Sc2TiO5(001) surface (space group Cmcm), 15.0 Å thin film; hybrid DFT (HSE06); surface ionization energy: 8.29 eV
RbW2O6 (space group Cmmm); DFT (r2SCAN); energy of formation: -2.31 eV per atom
Al2GeTe (space group I-42d); DFT (r2SCAN); lattice constant a: 5.979 Å; lattice constant c: 11.96 Å; density: 3.951 g/cm³; mean distance to the nearest neighbour: 2.523 Å; mean distance from Ge to its 4 nearest neighbours: 2.449 Å
SeO2 (selenium dioxide) (space group P42/mbc), (100) face; DFT (r2SCAN); surface energy: 0.30 J/m²
LiPb2GaBr6 (space group R3); r²SCAN+rVV10; energy above hull: 84 meV/atom; cohesive energy: 3.00 eV/atom; density: 5.04 g/cm³; formation energy with spin-orbit coupling: -0.971 eV/atom
Ca3Pt4Ga2 (space group C2/m); r²SCAN+SOC (remark: doubtful: it includes the strain energy of another functional's geometry); energy of formation: -0.93 eV per atom
melt-quenched amorphous germanium-tellurium-selenium (10 at.% Ge, 10 at.% Te and 80 at.% Se); r²SCAN+rVV10 (remark: a learned potential made the glass); harmonic heat capacity (500 K): 0.295 J/(g K); harmonic heat capacity (600 K): 0.296 J/(g K)
YInO3 (space group P63cm), Mg on In's site; r²SCAN with HSE06 band edges; unpaired electrons (charge +1): 0.00; unpaired electrons (charge 0): 1; unpaired electrons (charge -1): 0.00
YPdAu2 (space group Fmmm); DFT (r2SCAN); volume: 18.8 Å³ per atom
LaAgCdAs2 (space group P3m1); DFT (PBEsol); elastic constant C13: 46.77 GPa; elastic constant C33: 114.3 GPa; elastic constant C44: 16.00 GPa; Poisson's ratio (Hill average): 0.331; longitudinal speed of sound in a polycrystal: 3.917 km/s; transverse speed of sound in a polycrystal: 1.971 km/s
LaLiBi2 (space group P4/nmm), on the lattice of LaPdBi2; PET-OMat-S (machine-learned potential); lowest optical phonon at the zone centre (negative if imaginary): 46.16 cm⁻¹
Pd6S (space group P-31c); DFT (r2SCAN); colour CIELAB (L*): 79; colour CIELAB (a*): 2; colour CIELAB (b*): 5; colour CIELAB (C*): 5
Ni2CuSn (space group Fm-3m); DFT (r2SCAN); lowest optical phonon at the zone centre (negative if imaginary): 163.6 cm⁻¹
ordered CoGa0.5Al0.5(111) surface (space group Fm-3m), Co-terminated, with Al beneath and, on the other side, Ga-terminated, with Co beneath; DFT (r2SCAN); mean surface energy: 2.46 J/m²; mean tensile surface stress averaged over directions: 1.3 N/m
RbTl2BiBr6 (space group R3); r²SCAN shifted to the HSE06 gap+SOC; refractive index at long wavelengths: 2.07; electronic permittivity: 4.27; refractive index at 589 nm: 2.20; birefringence at long wavelengths: 0.035; birefringence at 589 nm: 0.040; Abbe number: 8.8
La4IrPtAu2 (space group P2/m); DFT (r2SCAN); electrons per atom (filled shells, Pt 5d): 8.9; band centre from the Fermi level (filled shells, Pt 5d): -3.67 eV; electrons per atom (filled shells, Au 5d): 9.6; band centre from the Fermi level (filled shells, Au 5d): -5.06 eV
SrLaAuSe2S (space group Cmcm), vacancy on the S sublattice (V_S); hybrid DFT (HSE06) (remark: further charges may be stable); transition level above valence band (+2/0): 0.56 eV; transition level below conduction band (+2/0): 1.53 eV; transition level above valence band (0/-2): 2.01 eV; transition level below conduction band (0/-2): 0.08 eV
TiNiPdIn (space group F-43m); DFT (r2SCAN); nearest neighbours (Ni–In): 2.71 Å; nearest neighbours (Pd–In): 2.71 Å; nearest neighbours (Ti–Ni): 2.71 Å
CdBeS2 (space group Pna21); r²SCAN+rVV10; energy of formation: -0.99 eV per atom
SrAl3Si (space group I4mm), neutral vacancy on the Al sublattice (V_Al) (4-fold site), pure-element reservoirs, 45-atom supercell; r²SCAN+SOC (remark: doubtful: it includes the strain energy of another functional's geometry); defect formation energy: 0.47 eV
Sc3CuAu2 (space group P4/mmm); DFT (r2SCAN); permittivity at 633 nm (ε1): -3.3; permittivity at 633 nm (ε2): 6.3
LaNi4P3 (space group P4/mmm); DFT (r2SCAN); absorption of a small sphere in water (400 to 700 nm): 26 μm²/μm³; absorption of a small sphere in water (700 to 1350 nm): 6.0 μm²/μm³
CaYIr (space group C2/m); DFT (r2SCAN); unscreened plasma energy of free electrons: 2.99 eV; least unscreened plasma energy over polarisations: 2.71 eV; lowest plasmon: 10.84 eV; sunlight absorbed by an opaque piece: 49 %; daylight through a 10 nm film: 31 %; width of hyperbolic range: 0.00 eV
Sn4PbSi3 (space group R3m); MS2; volume: 29.5 Å³ per atom